Simulation summary

r2SCAN with HSE06 band edges predicts that Mg at the Ga position (Mg$_\text{Ga}$) in defect chalcopyrite ZnGa$_{2}$Se$_{4}$ (Wyckoff position 2c at (0, 0.5, 0.25), growth conditions giving the defect its lowest formation energy) (remark: further charges may be stable) has an energy of formation for net charge 0 with the electron chemical potential at the VBM of 1.11 eV and an energy of formation for net charge -1 with the electron chemical potential at the VBM of 1.63 eV.